We ran r²SCAN+rVV10 on GaAg6Mg2 (P42/mnm) and found that its cell volume (18 atoms) is 304.4 Å³.
We ran r²SCAN on ScCo2Si2 (I4/mmm) and found that its cell volume V (10 atoms) is 133.9 Å³ and its volume per atom is 13.39 Å³.